Simulation summary

According to r2SCAN+rVV10, monoclinic C12H10N4O2 (P21/c) has an E above hull of 209 meV/atom, a cohesive energy of 5.18 eV atom⁻¹ and a calculated density of 1.62 g cm⁻³. At the r2SCAN+rVV10 level, monoclinic Rb2SiOSe2 (C2/m) shows an E above hull of 76 meV/atom, a cohesive energy of 4.09 eV atom⁻¹ and a calculated density of 3.51 g cm⁻³. Experiment gives Sn(SeO3)2 (P21/c) a density of 4.68 g/cm³ (β, monoclinic, single crystal, calculated from X-ray cell). According to r²SCAN, Sn(SeO3)2 (P21/c) has an E above hull of 0.0 meV/atom, a cohesive energy of 3.95 eV atom⁻¹, a calculated density of 4.57 g cm⁻³ and a formation energy per atom including spin-orbit coupling of -1.131 eV atom⁻¹. According to r2SCAN+rVV10, CdH2I2 (I4/mcm) has an E above hull of 23 meV/atom, a cohesive energy of 2.19 eV atom⁻¹, a calculated density of 4.52 g cm⁻³ and a formation energy per atom including spin-orbit coupling of -0.397 eV atom⁻¹. According to r2SCAN+U, orthorhombic ZnFeRhO4 (Imma) has an E above hull of 0.0 meV/atom and a calculated density of 6.29 g cm⁻³. According to r2SCAN+rVV10, LiPtCl4 (C2/c) has an E above hull of 68 meV/atom, a cohesive energy of 3.28 eV atom⁻¹, a calculated density of 4.48 g cm⁻³ and a formation energy per atom including spin-orbit coupling of -1.114 eV atom⁻¹. At the r2SCAN+rVV10 level, orthorhombic CaAl4Te7 (Pmn21) shows an E above hull of 59 meV/atom, a cohesive energy of 3.59 eV atom⁻¹, a calculated density of 4.19 g cm⁻³ and a formation energy per atom including spin-orbit coupling of -0.690 eV atom⁻¹. At the r2SCAN+rVV10 level, hexagonal Ba2TeS (P63/mmc) shows an E above hull of 61 meV/atom, a cohesive energy of 4.73 eV atom⁻¹, a calculated density of 4.78 g cm⁻³ and a formation energy per atom including spin-orbit coupling of -2.217 eV atom⁻¹. According to r2SCAN+rVV10, orthorhombic Cs2P3 (Fmmm) has an E above hull of 0.0 meV/atom, a cohesive energy of 3.06 eV atom⁻¹ and a calculated density of 3.40 g cm⁻³. At the r2SCAN+rVV10 level, rhombohedral Sn7SBr12 (R-3) shows an E above hull of 70 meV/atom, a cohesive energy of 2.99 eV atom⁻¹, a calculated density of 4.45 g cm⁻³ and a formation energy per atom including spin-orbit coupling of -0.719 eV atom⁻¹. At the r2SCAN+rVV10 level, monoclinic Pb2In3PaSe6 (C2/m) shows an E above hull of 41 meV/atom, a cohesive energy of 3.91 eV atom⁻¹, a calculated density of 6.87 g cm⁻³ and a formation energy per atom including spin-orbit coupling of -0.777 eV atom⁻¹. When Ca5In2Sb6 (Pbam) is measured, the density is 4.9 g/cm³ (theoretical density from unit cell). At the r2SCAN+rVV10 level, orthorhombic Ca5In2Sb6 (Pbam) shows an E above hull of 0.0 meV/atom, a cohesive energy of 3.48 eV atom⁻¹, a calculated density of 4.91 g cm⁻³ and a formation energy per atom including spin-orbit coupling of -0.937 eV atom⁻¹. At the r2SCAN+rVV10 level, rhombohedral Ba2BiI (R-3m) shows an E above hull of 0.0 meV/atom, a cohesive energy of 3.70 eV atom⁻¹, a calculated density of 5.50 g cm⁻³ and a formation energy per atom including spin-orbit coupling of -1.567 eV atom⁻¹. At the r²SCAN level, orthorhombic RbGeSbO5 (Pna21) shows an E above hull of 0.0 meV/atom, a cohesive energy of 4.51 eV atom⁻¹, a calculated density of 4.89 g cm⁻³ and a formation energy per atom including spin-orbit coupling of -1.829 eV atom⁻¹. According to r²SCAN, monoclinic KAlP (C2/m) has an E above hull of 38 meV/atom, a cohesive energy of 3.23 eV atom⁻¹ and a calculated density of 2.24 g cm⁻³. Measurements on NaAlO2 (Pna21) find a density of 2.69 g/cm³. At the r²SCAN level, beta-sodium aluminum dioxide shows an E above hull of 0.0 meV/atom, a cohesive energy of 5.40 eV atom⁻¹ and a calculated density of 2.77 g cm⁻³.